First-principles data

We ran GGA-PBE on Na4TaSb3O12 [P-1, triclinic] and found that its Sb–neighbour distance averaged over the 6 closest atoms is 2.009 Å.